Calculated properties

Calculations on the Ir(110)–ML α-In$_{2}$Se$_{3}$ (tetrahedral In down) interface with r2SCAN+rVV10 with HSE06 band edges (remark: the sheet didn't stay whole; this method failed a lab check: a barrier's change between two contacts, against spectra) yield an n-type SBH of 0.046 eV and a p-type SBH of 1.491 eV. With r2SCAN+rVV10 with HSE06 band edges, we obtain for CuPd(110) on WO3(001) (monoclinic tungsten trioxide structure) an n-type SBH of 0.33 eV. With r2SCAN+rVV10 with HSE06 band edges, we obtain for a WC(11$\bar{2}$0) contact to NiTiO$_{3}$(0001) (remark: this method failed a lab check: a barrier's change between two metals on one substrate) an n-type SBH of 0.88 eV and a p-type SBH of 3.29 eV. With r2SCAN+rVV10 with HSE06 band edges, we obtain for P-3m1 Ti2O(01-11) on P63mc InN(10-10) (remark: this method failed a lab check: a barrier's change between two metals on one substrate) an n-type SBH of -0.582 eV and a p-type SBH of 1.27 eV. With r2SCAN+rVV10 with HSE06 band edges, we obtain for Fm-3m AcH2(111) on F-43m GaAs(111)B, fit 2 (remark: this method failed a lab check: a barrier's change between two metals on one substrate) an n-type SBH of 0.957 eV and a p-type SBH of 0.349 eV. Calculations on the Rh(111)/ZnO(11$\bar{2}$0) (wurtzite type) interface with r2SCAN+rVV10 with HSE06 band edges yield an n-type SBH of 0.365 eV. With r2SCAN+rVV10 with HSE06 band edges, we obtain for TiN(001) on YAlO3(010) (orthorhombic perovskite structure) an n-type SBH of 2.37 eV. With r2SCAN+rVV10 with HSE06 band edges, we obtain for a Mo$_{2}$GaC(0001) contact to GeAsSe(001) (remark: this method failed a lab check: a barrier's change between two metals on one substrate) an n-type SBH of 1.28 eV and a p-type SBH of 1.00 eV.